| crystal | space group | system | method | remark | result | experiment |
|---|---|---|---|---|---|---|
| AgF2 (silver(II) fluoride) | Cmce | - | r2SCAN | - | Néel transition temperature 156 K; molecular-field ordering temperature 279 K; paramagnetic Curie temperature θ_p -284 K; spin wave (SW) bandwidth W_SW 222 meV; maximum spin wave speed c_max 73 km/s; minimum spin-wave velocity 17 km/s | AgF2 (α, Pbca): Néel temperature = 163 K (canted antiferromagnet) |
| La2SiO5 | C2/c | +1.5% biaxial strain in the (001) plane | r2SCAN | - | static dielectric constant κ 13.2 | - |
| Ag2CdSiO4 | I-4 | - | r2SCAN | - | band gap E_g neglecting spin-orbit coupling (r2SCAN) 0.25 eV | - |
| Nb2MoB2 | P4/mbm | - | r2SCAN | - | avg. Bader vol. (Nb) 12.4 Å³; avg. Bader vol. (Mo) 15.2 Å³; avg. Bader vol. (B) 10.6 Å³ | - |
| Ag2CdGeS3Se | Cm | - | SevenNet-0 (machine-learned potential) | - | incompressibility 48 GPa | - |
| Ag3In2Ga2 | C2/m | - | r2SCAN | - | average QTAIM charge of Ag -0.28 e; average QTAIM charge of In 0.33 e; average QTAIM charge of Ga 0.08 e | - |
| AgMg6GaSe8 | F-43m | - | r2SCAN | - | ρ 3.78 g/cc; E_hull (compound itself excluded from the hull) 59 meV atom⁻¹; atomisation energy per atom 3.44 eV/atom | - |
| RbLaTiSe4 | P21/m | - | r²SCAN+rVV10 shifted to the HSE06 gap | - | refractive index n for 589 nm light polarised normal to (001) 2.52; RI at 589 nm (along b) 2.69; n (E ∥ a, λ = 589 nm) 2.73 | - |
| Rh2ZnPdBi8 | Fmmm | - | r2SCAN | - | DOS within ~0.4 eV of E_F 0.371 states/eV per atom | - |
| Cu3Au-type PtCu3 | - | Li_Cu center, 1 in every 24 substituted | LDA | doubtful: it includes the strain energy of another functional's geometry | substitution energy -0.59 eV | - |
| Mg-terminated KMgF3 (001) covered by Cu3Au (111) | - | - | r²SCAN+rVV10 | this method failed a lab check: a work of adhesion's change between two substrates | separation work 0.50 J/m2; work of adhesion (lesser of the work of separation and twice the metal surface energy) 0.50 J/m2; Young's contact angle 134 degrees | - |
| Ni2Pt | Immm | - | r2SCAN | - | free-carrier plasma energy without interband screening 6.72 eV; smallest eigenvalue of the unscreened plasma frequency tensor 6.56 eV; plasmonic figure of merit −ε′/ε″ at 633 nm 0.68; percentage of solar radiation absorbed by an opaque slab 27 %; luminous transmittance T_lum for a 10 nm thin film 18 %; spectral width of the hyperbolic regime 0.00 eV | - |
| FeP4O12 | P-1 | - | r²SCAN+U | - | formation energy relative to the convex hull 87 meV atom⁻¹; ρ 2.64 g/cc | - |
| Cr2Ti2O7 | C2/m | - | r²SCAN+U | has imaginary modes; without LO-TO splitting | highest Γ-point phonon frequency 955 cm⁻¹ | - |
| Ni5Ta4O15 | R-3 | - | r2SCAN | - | largest local moment 1.64 μB; spontaneous magnetization 0.00 T; energy of the lowest non-ferromagnetic order relative to the ferromagnetic state -11 meV per magnetic atom | - |
| Y2Co2GeC | Immm | - | r2SCAN | - | Co–C nearest-neighbor distance 1.76 Å; Co–Ge nearest-neighbor distance 2.33 Å; Y–C nearest-neighbor distance 2.54 Å | - |
| Ba6RhAs2I3 | C2/m | - | r²SCAN+rVV10 | - | hole mass 2° off the a-axis 7.5 m_e; hole eff. mass (b direction) 8.7 m_e; hole eff. mass (2° from ab-plane normal) 13 m_e | - |
| Ta2Zn3Al14Si | R-3m | - | r2SCAN | - | cell volume per atom 15.6 Å3/atom | - |
| Mg3MoN4 | Pmn21 | self-trapped hole | r2SCAN | - | E_ST 0.11 eV; level energy relative to the VBM (E − E_VBM) 0.48 eV; lattice distortion energy 0.37 eV | - |
| Li3PTeSe3 | Cm | - | PBEsol | - | cell volume per atom 23.7 Å3/atom | - |
| HfNi4As2 | P42/mnm | - | r2SCAN | - | imaginary part of the interband dielectric function at 0.5 eV 68; imaginary part of the interband dielectric function at 0.75 eV 54; imaginary part of the interband dielectric function at 1 eV 36; imaginary part of the interband dielectric function at 1.25 eV 25; imaginary part of the interband dielectric function at 1.5 eV 20; imaginary part of the interband dielectric function at 2 eV 13 | - |
| Cs2Tl2IrO4 | C2/m | - | HSE06 | - | computed E_g^dir 1.93 eV | - |
| K2ScBiTe4 | P2/m | - | PBEsol | - | average high-frequency dielectric constant 9.753; long-wavelength index of refraction (isotropic average) 3.123 | - |
| Cs2Sn2O3 | I213 | - | r²SCAN+rVV10 | - | net magnetization 0.00 μB per atom | - |
| ZnCN2 (zinc cyanamide) | I-42d | - | DD-r²SCANH | - | computed minimum direct band gap 6.537 eV | - |
| Cr2MnGe | Pmmn | - | r2SCAN | - | largest local moment 3.74 μB; spontaneous magnetization 0.76 T; Fermi-level spin polarization magnitude 12 % | - |
| post-perovskite CaPtO3 | - | - | r2SCAN | - | BTE-calculated LTC along the a axis at room temperature using r2SCAN 46.63 W m⁻¹ K⁻¹; κ_lat,b (300 K, BTE, r2SCAN) 12.19 W m⁻¹ K⁻¹; κ_ph ∥ c (300 K, BTE, r2SCAN) 22.04 W m⁻¹ K⁻¹; mean free path above which phonons carry half of the heat at room temperature (Boltzmann transport, r²SCAN) 48.5 nm; isotropic average of the lattice thermal conductivity tensor at room temperature without isotopic disorder (phonon Boltzmann equation, r2SCAN meta-GGA) 27.35 W m⁻¹ K⁻¹; fractional four-phonon contribution to the inverse lifetime of heat-carrying phonons at room temperature from Boltzmann transport theory at the r2SCAN level 4.6 % | - |
| CoGa2O4 | P4122 | - | r²SCAN+U shifted to the HSE06 gap | - | refractive index perpendicular to the c axis at 589 nm 1.99; RI at 589 nm (along c) 2.00 | CoGa2O4 (spinel, Fd-3m): refractive index = 1.98 (single crystal, at 800 nm, ellipsometry) |
| olivine-type calcium orthogermanate | - | - | r2SCAN | - | elastic tensor component C11 124 GPa; elastic tensor component C12 62.4 GPa; elastic tensor component C13 64.8 GPa; elastic tensor component C22 150 GPa; elastic tensor component C23 67.0 GPa; elastic tensor component C33 186 GPa | - |
| SrMoFeP2 | I-4m2 | - | r2SCAN | - | polycrystalline transverse sound velocity 2.643 km/s; Debye temperature from elastic constants 331.6 K | - |
| a-Al2O3 covered by Re3Ta | - | - | r2SCAN | a learned potential made the glass; this method failed a lab check: effective work function on HfO₂ | effective work function (EWF) 4.191 eV | - |
| YBi(AsO4)2 | I-4m2 | - | r2SCAN | - | B/G 2.73; longitudinal speed of sound 5.77 km/s; shear-wave speed c_s 2.86 km/s; v_m 3.21 km/s; Debye temperature T_D 400 K; lower limit of lattice thermal conductivity 1.1 W m⁻¹ K⁻¹ | - |